{"formula": "IrCaSr3O6", "sg": "R-3c", "xc": "r2SCAN", "a-axis CTE at 300 K [10⁻⁶/K]": 12.4, "axial thermal expansivity (1/b)(db/dT) at 300 K [10⁻⁶/K]": 12.4, "axial thermal expansivity α_c at 300 K [10⁻⁶/K]": 10.8}
{"formula": "MnSr2Si2O7", "sg": "P-421m", "xc": "r2SCAN+U", "a-axis CTE at 300 K [10⁻⁶/K]": 8.0, "axial thermal expansivity (1/b)(db/dT) at 300 K [10⁻⁶/K]": 8.0, "axial thermal expansivity α_c at 300 K [10⁻⁶/K]": 13.0}